Simulation summary

Task: estimate the OFR2 result for beta-ZrSi.
Answer: unit-cell volume 139.1 Å³ and number of formula units Z 4

Task: estimate the optB88-vdW result for Ni2HfGa in Fm-3m.
Answer: unit-cell volume 223.7 Å³ and number of formula units Z 4

Task: estimate the DFT (PBEsol) result for orthorhombic NbHf<sub>3</sub>N<sub>4</sub> in Fmmm.
Answer: unit-cell volume (Z = 8) 712.4 Å³

Q: What does r2SCAN+rVV10 give for monoclinic Au<sub>3</sub>Pd<sub>2</sub>Ba<sub>8</sub> in C2/m?
A: The unit-cell volume (26 atoms) is 1114 Å³.

Q: What does PBE+D3(BJ) give for ZrWSe4 in P2/m?
A: The unit-cell volume is 128.0 Å³ and the number of formula units Z is 1.

Q: What does r2SCAN+rVV10 give for orthorhombic ZnBeBa<sub>4</sub>P<sub>4</sub> in I222?
A: The unit-cell volume is 547.4 Å³ and the number of atoms in the cell is 20.

Task: estimate the r2SCAN meta-GGA result for hexagonal HfSc in P-6m2.
Answer: unit-cell volume 46.38 Å³, number of formula units Z 1 and volume per atom 23.19 Å³

Task: estimate the PBE+U result for tetragonal CoPbF<sub>4</sub> in I4/mcm.
Answer: unit-cell volume 372.0 Å³ and number of atoms in the cell 24

Task: estimate the r2SCAN meta-GGA result for MnZnF4 in P21212.
Answer: unit-cell volume 144.7 Å³ and number of atoms in the cell 12

Q: What does PET-MAD-S 1.6 (machine-learned potential) give for Ag8In3Bi in R3m?
A: The unit-cell volume (hexagonal axes) is 737.9 Å³ and the number of formula units Z is 3.

Task: estimate the DFT (PBEsol) result for Cd2Zn3STe4 in R3m.
Answer: unit-cell volume (hexagonal axes, 30 atoms) 854.6 Å³

Q: What does r2SCAN meta-GGA give for cubic Ga<sub>4</sub>P<sub>3</sub>Bi in P-43m?
A: The unit-cell volume is 182.1 Å³, the number of atoms in the cell is 8 and the volume per atom is 22.77 Å³.